DFT results

Vashishta (force field) run on cubic indium monophosphide (No. 216), -2% [111] uniaxial strain finished: strain energy per atom = 2.960 meV per atom, σ_uniaxial (tensile > 0) = -1.842 GPa
revPBE+D3(BJ) run on wurtzite InN (P63mc), +3% biaxial strain in the (0001) plane finished: strain energy per atom = 19.29 meV per atom, average in-plane stress (σ_xx + σ_yy)/2 (tensile > 0) = 6.419 GPa
r2SCAN meta-GGA run on tetragonal SrC2 (I4/mmm), +2% uniaxial strain along [110], other dimensions held finished: strain energy per atom = 2.131 meV per atom, σ_uniaxial (tensile > 0) = 1.798 GPa
r2SCAN meta-GGA run on AlGaNP (No. 8), (001) plane strained biaxially by -0.8% finished: strain energy per atom = 1.403 meV per atom, average in-plane stress (σ_xx + σ_yy)/2 (tensile > 0) = -1.830 GPa
SevenNet-l3i5 (machine-learned potential) run on CaSb2Zn2 (No. 164), (0001) plane strained biaxially by -1% finished: strain energy per atom = 1.173 meV per atom, average in-plane stress (σ_xx + σ_yy)/2 (tensile > 0) = -0.718 GPa
PET-MAD-S 1.6 (machine-learned potential) run on NaCl-type barium monotelluride, +1.5% [001] uniaxial strain finished: strain energy per atom = 2.025 meV per atom, σ_uniaxial (tensile > 0) = 0.950 GPa
GFN1-xTB (tight binding) run on MoRu11 (No. 25), +3% [100] uniaxial strain finished: strain energy per atom = 11.30 meV per atom, σ_uniaxial (tensile > 0) = 7.749 GPa
revPBE run on B3 zinc monoxide, -4.5% [111] uniaxial strain finished: strain energy per atom = 13.03 meV per atom, σ_uniaxial (tensile > 0) = -6.878 GPa
MACE-MPA-0+D3(BJ) (machine-learned potential) run on HSeY (No. 187), +0.8% [11-20] uniaxial strain finished: strain energy per atom = 0.529 meV per atom, σ_uniaxial (tensile > 0) = 1.281 GPa
r2SCAN meta-GGA run on beta-beryllium monoxide, shear strain of +0.75% between the [100] and [001] directions finished: strain energy per atom = 0.174 meV per atom, tangential stress = 1.039 GPa
r2SCAN meta-GGA run on MgO2Zn (No. 123), shear strain of +1.5% between the [001] and [100] directions finished: strain energy per atom = 0.814 meV per atom, tangential stress = 1.841 GPa
PET-OMat-S (machine-learned potential) run on CrHf2N5Nb2 (No. 139), (001) plane strained biaxially by -2.4% finished: strain energy per atom = 21.76 meV per atom, average in-plane stress (σ_xx + σ_yy)/2 (tensile > 0) = -14.12 GPa
GFN1-xTB (tight binding) run on Mo3Se8W (No. 187), +1% [1-100] uniaxial strain finished: strain energy per atom = 0.793 meV per atom, σ_uniaxial (tensile > 0) = 1.281 GPa
r2SCAN meta-GGA run on B1 strontium monosulfide, +1.2% [111] uniaxial strain finished: strain energy per atom = 0.690 meV per atom, σ_uniaxial (tensile > 0) = 0.859 GPa
PET-OMat-S (machine-learned potential) run on rock-salt strontium monotelluride (No. 225), (111) plane strained biaxially by +1.2% finished: strain energy per atom = 1.838 meV per atom, average in-plane stress (σ_xx + σ_yy)/2 (tensile > 0) = 0.643 GPa
SevenNet-0 (machine-learned potential) run on MnNbZr (No. 74), -0.8% [001] uniaxial strain (remark: doubtful: it relaxed to a cell whose proportions differ from the given one's by over 8%) finished: strain energy per atom = 0.165 meV per atom, σ_uniaxial (tensile > 0) = -0.397 GPa
PET-MAD-S 1.6 (machine-learned potential) run on O8Ru3W (No. 47), (001) plane strained biaxially by +0.5% finished: strain energy per atom = 0.992 meV per atom, average in-plane stress (σ_xx + σ_yy)/2 (tensile > 0) = 2.947 GPa
Tersoff (force field) run on 2H-carborundum (No. 186), +1.6% biaxial (0001) strain at constant perpendicular cell length finished: strain energy per atom = 9.700 meV per atom, average in-plane stress (σ_xx + σ_yy)/2 (tensile > 0) = 9.062 GPa
PET-OMat-S (machine-learned potential) run on hcp Y (P63/mmc), +1% biaxial strain in the (0001) plane finished: strain energy per atom = 1.287 meV per atom, average in-plane stress (σ_xx + σ_yy)/2 (tensile > 0) = 0.634 GPa
DFT (PBE) run on CdK2O6Se2 (No. 166), (0001) plane strained biaxially by -1% finished: strain energy per atom = 1.452 meV per atom, average in-plane stress (σ_xx + σ_yy)/2 (tensile > 0) = -1.189 GPa
PET-MAD-S 1.6 (machine-learned potential) run on B2 AgMg (No. 221), (001) plane strained biaxially by +4.5% finished: strain energy per atom = 13.82 meV per atom, average in-plane stress (σ_xx + σ_yy)/2 (tensile > 0) = 2.947 GPa
r2SCAN meta-GGA run on rubidium azide (No. 123), (100) plane strained biaxially by -1.5% finished: strain energy per atom = 2.050 meV per atom, average in-plane stress (σ_xx + σ_yy)/2 (tensile > 0) = -0.923 GPa
r2SCAN meta-GGA run on zinc-blende ZnSe, -1.6% [001] uniaxial strain finished: strain energy per atom = 0.957 meV per atom, σ_uniaxial (tensile > 0) = -0.827 GPa
rev-vdW-DF2 run on NbSe3TeW (No. 156), +3% biaxial (0001) strain at constant perpendicular cell length (remark: doubtful) finished: strain energy per atom = 21.72 meV per atom